DFT results

| formula | space group | case | method | remark | result |
|---|---|---|---|---|---|
| BaSiO3 | C2/c | at 300 K | r²SCAN | - | force from third-order IFCs as % of that from second-order IFCs at classical thermal displacements 14; 4ph percentage of the scattering rate of heat-carrying modes 5; percent of lattice heat conduction due to interband phonon tunneling 7 |
| BaTiN2 | P4/nmm | holes | HSE06 + SOC | - | maximum power factor divided by relaxation time at room temperature 30 ×10¹⁰ W/(m K² s); maximum power factor divided by relaxation time at 600 K 61 ×10¹⁰ W/(m K² s); maximum power factor divided by relaxation time at 900 K 95 ×10¹⁰ W/(m K² s) |
| NaBaTaSe4 | P21/m | - | r2SCAN+rVV10 | - | Ba 5p PDOS per atom integrated over occupied states 6.0; centre of gravity of the occupied Ba 5p states with respect to the top of the valence band -12.59 eV; Ta 5d PDOS per atom integrated over occupied states 3.7; Se 4p PDOS per atom integrated over occupied states 4.8; centre of gravity of the occupied Se 4p states with respect to the top of the valence band -1.81 eV |
| Ti2VAl3 | Cmmm | - | r²SCAN | - | electric field gradient Vzz at Ti 2.62 ×10²¹ V/m²; Ti-site field-gradient asymmetry parameter 0.13; Ti quadrupolar coupling constant CQ (absolute value) 15.6 MHz; max. NQR freq. (Ti) 3.35 MHz; electric field gradient Vzz at V -1.41 ×10²¹ V/m²; V-site field-gradient asymmetry parameter 0.81 |
| Ti2MnCoIr2Ga2 | P-4m2 | - | r²SCAN | - | logarithmic volume derivative of the magnetic moment 0.85; bulk modulus of elasticity 183 GPa |
| Fm-3m GeTe(100) on P63/mmc Li3P(0001), fit 4 | - | - | r2SCAN+rVV10 | - | work of separation (WoS) 0.541 J m⁻²; closest atomic contact across the interface 2.38 Å; interface dipole Δ 1.26 eV |
| TbO(OH) | P21/m | - | r²SCAN | - | αe 2.61; polaron binding energy for electrons 152 meV; polaronic electron mass 0.79 m₀; hole Fröhlich parameter αh 5.24; h⁺ polaron binding energy 320 meV; mean energy of the longitudinal polar phonons 56 meV |
| Cs5CuSb2 | R-3m | - | PET-OMat-S (machine-learned potential) | - | Voigt–Reuss–Hill shear modulus 3.66 GPa; modulus of elasticity (Hill average) 9.99 GPa; elastic modulus C11 21.41 GPa; elastic modulus C12 11.09 GPa; elastic modulus C13 3.85 GPa; elastic modulus C33 29.83 GPa |
| cinnabar-type HgSe | - | - | r2SCAN + SOC | The undoped crystal's own electrons and holes change the coefficient by 10 μV/K or more up to 10¹⁸ per cm³ at 900 K, and the second set's often at heavier doping and lower temperature too. Those values hang on the gap, and on giving electrons and holes the same relaxation time. r2SCAN usually makes a gap too narrow. HSE06 gives these bands a gap of 1.40 eV | intrinsic thermopower at 600 K -475 μV/K; intrinsic thermopower at 900 K -342 μV/K |
| RuRh2Ga3 | P4/mmm | - | PET-MAD-S 1.6 (machine-learned potential) | - | elastic modulus C44 79.55 GPa; Voigt-Reuss-Hill Poisson ratio ν_VRH 0.306; vL (polycrystal) 5.274 km/s; isotropic aggregate VS 2.790 km/s; Debye temperature from elastic constants 390.1 K |
| Ra2Eu(BO3)2 | C2/m | - | r²SCAN | - | minimum boron–oxygen bond distance d_min 1.39 Å; minimum europium–oxygen bond distance d_min 2.46 Å; minimum radium–oxygen bond distance d_min 2.87 Å |
| Hf2Ni2GaSb | I-42d | electrons in the conduction band | HSE06 + SOC | - | 300 K Seebeck coefficient when doped to 1e+18 carriers per cubic centimeter -480 μV/K; 300 K Seebeck coefficient when doped to 1e+19 carriers per cubic centimeter -292 μV/K; 300 K Seebeck coefficient when doped to 1e+20 carriers per cubic centimeter -144 μV/K; 300 K Seebeck coefficient when doped to 1e+21 carriers per cubic centimeter -36 μV/K |
| cubic ZnTe | - | tellurium–zinc divacancy | r²SCAN | - | metastable trap level Et − Ev (0/-1) 1.78 eV; metastable trap level Et − Ev (-1/-2) 0.75 eV |
| BaCuBi | P63/mmc | - | r2SCAN+rVV10 | - | electronic density of states N(EF) with SO coupling 0.08 per eV per atom |
| Na2PbInCl5 | Cmc21 | - | r2SCAN+rVV10 | - | average volume per atom 29 A^3/atom |
| MoN2 | P-6m2 | - | r²SCAN | - | αe 0.001; polaron binding energy for electrons 0.12 meV; polaronic electron mass 0.62 m₀; hole Fröhlich parameter αh 0.001; h⁺ polaron binding energy 0.079 meV; hole polaron effective mass 0.43 m₀ |
| SrB2PtO6 | R-3 | -3.6% biaxial strain in the (0001) plane | HSE06+BSE | - | lowest bright exciton energy 3.842 eV |
| SrSiN2 | P21/c | Fe-for-Sr substitution | r2SCAN with HSE06 band edges | - | full width at half maximum of the emission band at room temperature for hole capture at charge -1 0.57 eV |
| Tl2TeSeO6F2 | Pm | - | HSE06 | doubtful: it includes the strain energy of another functional's geometry | energy relative to the composition-weighted average of TlSeO3F and TlTeO3F in their P21/m forms -1.438 meV per atom |
| CrTe2 | Pa-3 | - | HISS | doubtful | average volume per atom 27 A^3/atom |
| Cs2CdZnP2 | P-6m2 | - | PBEsol | - | min. optical phonon freq. at Γ (imag. as negative) 42.69 cm⁻¹ |
| Ba3HfIr2O9 | P63/mmc | - | r²SCAN | - | rms thermal displacement of Ba atoms parallel to c at 298 K 0.084 Å; rms displacement of Ba perpendicular to c at 298 K 0.078 Å; rms thermal displacement of Hf atoms parallel to c at 298 K 0.052 Å; rms displacement of Hf perpendicular to c at 298 K 0.054 Å; rms thermal displacement of Ir atoms parallel to c at 298 K 0.048 Å; rms displacement of Ir perpendicular to c at 298 K 0.051 Å |
| Ga2TeS4 | I4/m | electrons in the conduction band | HSE06 + SOC | - | 600 K Seebeck coefficient when doped to 1e+18 carriers per cubic centimeter -667 μV/K; 600 K Seebeck coefficient when doped to 1e+19 carriers per cubic centimeter -469 μV/K; 600 K Seebeck coefficient when doped to 1e+20 carriers per cubic centimeter -277 μV/K; 600 K Seebeck coefficient when doped to 1e+21 carriers per cubic centimeter -111 μV/K |
| ScIn2AlN4 | I-4 | - | LDA | - | average electron effective mass 0.34 m₀ |
| BaAuGa2Sn | I4mm | - | r²SCAN | - | Ga 4p PDOS per atom integrated over occupied states 2.2; EF-referenced center of mass of the occupied Ga 4p partial DOS -3.13 eV; Sn 5s PDOS per atom integrated over occupied states 1.4; EF-referenced center of mass of the occupied Sn 5s partial DOS -7.27 eV; Sn 5p PDOS per atom integrated over occupied states 3.0; EF-referenced center of mass of the occupied Sn 5p partial DOS -2.71 eV |
| a-Ta2O5-ZrO2-Bi2O3-Ga2O3 (molar ratio 33.9:42.5:18.9:4.7) | - | - | r2SCAN with HSE06's shift | a learned potential made the glass | theoretical optical band gap Eg from the Tauc plot 4.273 eV; refractive index at 633 nm 2.202 |
| Mg2CdTe3 | P42/mmc | - | r²SCAN | - | volumetric mass density 3.53 g/cc; energy relative to the most stable decomposition products 117 meV per atom; energy of cohesion 2.66 eV/atom |
| MgNiSn2 | Cmmm | - | r²SCAN | - | DOS near EF (about ±0.4 eV) 0.345 states/eV per atom |
| TcCl3 | C2/m | - | r2SCAN+rVV10 | - | electric field gradient Vzz at Tc -8.13 ×10²¹ V/m²; Tc-site field-gradient asymmetry parameter 0.29; Tc quadrupolar coupling constant CQ (absolute value) 25.3 MHz; max. NQR freq. (Tc) 4.19 MHz |
| Am4O3Br4 | Pmm2 | - | r2SCAN+rVV10 | - | μ0M 1.23 T; spin polarization ratio at the Fermi level 100 % |
| SrZnF4 | I41/a | electrons | HSE06 + SOC | - | 300 K Seebeck coefficient when doped to 1e+18 carriers per cubic centimeter -419 μV/K; 300 K Seebeck coefficient when doped to 1e+19 carriers per cubic centimeter -227 μV/K; 300 K Seebeck coefficient when doped to 1e+20 carriers per cubic centimeter -75 μV/K |
| Cs2K3Li3BaMgNi2As4S4 | P-1 | neutral vacant S site, S-rich | r²SCAN | - | ΔEf 4.7 eV |